formula	space group	method	remark	result
Ag6Au3Cu	C2	EAM (force field)	-	unit cell volume (20 atoms) 328.1 Å³
Na6O2BrI	P4/mmm	PBE+D3(BJ)	-	unit cell volume 192.6 Å³; number of formula units Z 1
ZnHg3Mg2S6	P3m1	HSE06	-	unit cell volume 286.5 Å³; number of formula units Z 1
LaPbO	P4/nmm	HISS	-	unit cell volume 144.3 Å³; number of formula units Z 2
ZrTiSi	I4/mmm	HSE06	-	unit cell volume (12 atoms) 208.8 Å³
Cu2LaGe2	I4/mmm	PBEsol	-	unit cell volume (10 atoms) 175.8 Å³; volume per atom 17.58 Å³
TcCuO4	I4_1/a	r2SCAN	-	unit cell volume 316.3 Å³; number of formula units Z 4
B1 hafnium(III) nitride	-	PBE	-	unit cell volume 94.13 Å³; number of atoms in the cell 8
NiGe	I4/mmm	BEEF-vdW	-	unit cell volume 116.6 Å³; number of formula units Z 4
Ga3Cu2Sc	P6/mmm	r²SCAN+SOC	-	unit cell volume 91.82 Å³; number of formula units Z 1
PbHfBa2O6	P4/mmm	PBE	-	unit cell volume 155.7 Å³; number of atoms in the cell 10; volume per atom 15.57 Å³
AlNiCoTi	P4_222	PBEsol	-	unit cell volume (Z = 4) 195.8 Å³; volume per atom 12.24 Å³
PbHf2Si3N8	C2	PBEsol	-	unit cell volume (28 atoms) 331.3 Å³
ZrCuIn	P63mc	r2SCAN	-	unit cell volume 114.0 Å³; number of atoms in the cell 6
AuPtRuV	Pmmm	rev-vdW-DF2	-	unit cell volume (4 atoms) 59.09 Å³
PtSBr2	P-4m2	PBE	-	unit cell volume (Z = 4) 577.1 Å³
SrBaCsO6I	R3	r2SCAN	doubtful	unit cell volume (hexagonal axes, Z = 3) 563.0 Å³; volume per atom 18.77 Å³
Cu4Mg2Ca	I4/mcm	r2SCAN	-	unit cell volume (28 atoms) 482.2 Å³; volume per atom 17.22 Å³
GaPdW4S8	F-43m	r2SCAN	-	unit cell volume 1021 Å³; number of formula units Z 4
PdNiBa2O5	C2/m	r²SCAN+U	-	unit cell volume 529.6 Å³; number of atoms in the cell 36
ZnCdO2	P-4m2	revPBE	-	unit cell volume 59.14 Å³; number of atoms in the cell 4; volume per atom 14.79 Å³
Pd5Co3	P4/nmm	r2SCAN	-	unit cell volume (16 atoms) 217.3 Å³; volume per atom 13.58 Å³
Lu2TeS	R3m	PBEsol	-	unit cell volume (hexagonal axes) 265.7 Å³; number of formula units Z 3
GaPdCl6	P-1	PET-MAD-S 1.6 (machine-learned potential)	-	unit cell volume (8 atoms) 170.9 Å³
Fe3IrO6	Ia-3	r²SCAN+U	-	unit cell volume (80 atoms) 849.6 Å³
B20 nickel monosilicide	-	PBE	-	unit cell volume (8 atoms) 92.24 Å³
Sn2Zr5C3	R-3m	r2SCAN	-	unit cell volume (hexagonal axes) 512.4 Å³; number of formula units Z 3
PdKCsSi2	P-6m2	r2SCAN	-	unit cell volume 205.5 Å³; number of atoms in the cell 5
ReW3	R-3m	PBEsol	-	unit cell volume (hexagonal axes, Z = 3) 185.3 Å³
(ClF4)(BF4)	Amm2	r²SCAN+rVV10	-	unit cell volume (20 atoms) 236.6 Å³; volume per atom 11.83 Å³
ZnY2As	Amm2	r2SCAN	-	unit cell volume 182.1 Å³; number of atoms in the cell 8
Zr4SSe7	Pm	PBE+D3(BJ)	-	unit cell volume 288.6 Å³; number of formula units Z 1